Simulation summary

K2BrCl (R-3m)
functional: r2SCAN + spin-orbit coupling
Δ_SO: 0.41 eV
spin-orbit-induced spin splitting in the valence band: 0.00 meV
valence-band spin-splitting constant: 0.00 eV Å
conduction band spin-splitting energy: 0.00 meV
k-linear conduction-band spin-splitting coefficient: 0.00 eV Å

Ca2RuH6 (Fm-3m)
functional: r2SCAN + spin-orbit coupling
Δ_SO: 0.15 eV
spin-orbit-induced spin splitting in the valence band: 0.00 meV
valence-band spin-splitting constant: 0.00 eV Å
conduction band spin-splitting energy: 0.00 meV
k-linear conduction-band spin-splitting coefficient: 0.00 eV Å

Rb3SbSe4 (I-43m, No. 217)
functional: r2SCAN + spin-orbit coupling
Δ_SO: 0.20 eV
spin-orbit-induced spin splitting in the valence band: 2 meV
conduction band spin-splitting energy: 0.00 meV

cubic perovskite CsMgF3
functional: r2SCAN + spin-orbit coupling
Δ_SO: 0.37 eV
spin-orbit-induced spin splitting in the valence band: 0.00 meV
valence-band spin-splitting constant: 0.00 eV Å
conduction band spin-splitting energy: 0.00 meV
k-linear conduction-band spin-splitting coefficient: 0.00 eV Å

Li2ZnGeSe4 (Pc, No. 7)
functional: r2SCAN + spin-orbit coupling
Δ_SO: 0.38 eV
spin-orbit-induced spin splitting in the valence band: 0.00 meV
valence-band spin-splitting constant: 0.10 eV Å
conduction band spin-splitting energy: 14 meV

copper scandium telluride (Cu3ScTe3) (R-3, No. 148)
functional: r2SCAN + spin-orbit coupling
Δ_SO: 0.59 eV
spin-orbit-induced spin splitting in the valence band: 0.00 meV
valence-band spin-splitting constant: 0.00 eV Å
conduction band spin-splitting energy: 0.00 meV
k-linear conduction-band spin-splitting coefficient: 0.00 eV Å

silver cadmium indium selenide (AgCd2InSe4) (I-42m, No. 121)
functional: r2SCAN + spin-orbit coupling
Δ_SO: 0.25 eV
spin-orbit-induced spin splitting in the valence band: 4 meV
valence-band spin-splitting constant: 0.19 eV Å
conduction band spin-splitting energy: 0.00 meV